{"compound": "Co9PtNi2", "space_group": "P4/mmm, #123", "method": "EAM (force field)", "unit cell volume (Z = 1) [Å³]": 136.0}
{"compound": "Fe6Rh2Pt", "space_group": "P-3m1, #164", "method": "DFT-r2SCAN", "volume of the unit cell (9 atoms) [Å³]": 117.3}
{"compound": "Mg3Ti2Ru", "space_group": "P4/mmm", "method": "r²SCAN+SOC", "unit-cell volume (Z = 1) [Å³]": 110.9, "volume per atom [Å³]": 18.48}
{"compound": "Co2Ga2Ge", "space_group": "P-3m1, #164", "method": "DFT-r2SCAN", "conventional cell volume [Å³]": 66.41, "number of atoms in the cell": 5}
{"compound": "Cs2S3", "space_group": "Cmc21", "method": "DFT-PBEsol", "unit cell volume [Å³]": 659.0, "number of atoms in the cell": 20}
{"compound": "Nb3MoTe8", "space_group": "Pm, #6", "method": "r²SCAN+rVV10", "unit cell volume (Z = 1) [Å³]": 322.2, "volume per atom [Å³]": 26.85}
{"compound": "NiIn2", "space_group": "Fm-3m, #225", "method": "MS2", "unit cell volume (Z = 4) [Å³]": 229.9}
{"compound": "ordered In0.5GaAl0.5O3", "space_group": "Pna21, #33", "method": "DFT-r2SCAN", "unit cell volume (40 atoms) [Å³]": 426.8}
{"compound": "MgBeSi2As4", "space_group": "I-4, #82", "method": "SCAN", "cell volume (16 atoms) [Å³]": 336.7}
{"compound": "TiNi5", "space_group": "Cmmm, #65", "method": "DFT-r2SCAN", "volume of the unit cell [Å³]": 132.8, "number of formula units Z": 2}
{"compound": "ordered Cd0.25Hg0.75S0.75Se0.25", "space_group": "Amm2, #38", "method": "DFT-r2SCAN", "conventional cell volume (16 atoms) [Å³]": 429.4}
{"compound": "Nb6Fe7", "space_group": "R-3m, #166", "method": "DFT-PBEsol", "unit cell volume (hexagonal axes) [Å³]": 526.1, "number of atoms in the cell": 39}
{"compound": "EuIr2Sb2", "space_group": "I4/mmm, #139", "method": "SevenNet-l3i5 (machine-learned potential)", "unit-cell volume (Z = 2) [Å³]": 229.0}
{"compound": "Y2CBr2", "space_group": "R-3m, #166", "method": "r²SCAN+rVV10", "cell volume V (hexagonal axes) [Å³]": 354.3, "number of formula units Z": 3, "volume per atom [Å³]": 23.62}
{"compound": "LiHfIrGe", "space_group": "F-43m, #216", "method": "PET-OMat-S (machine-learned potential)", "cell volume (16 atoms) [Å³]": 244.7, "volume per atom [Å³]": 15.29}
{"compound": "LaPtGe", "space_group": "I41md, #109", "method": "DFT-r2SCAN", "unit cell volume [Å³]": 276.7, "number of atoms in the cell": 12, "volume per atom [Å³]": 23.06}